Calculated properties

r²SCAN gives Cu1 Ga1 S1 Te1 (space group Cc) a magnetic moment per formula unit of 0.00 μB. GGA-PBE predicts that Co5 Cu1 Pt2 (space group P3m1) (remark: another spin order may be lower) has a magnetic moment per formula unit of 8.87 μB.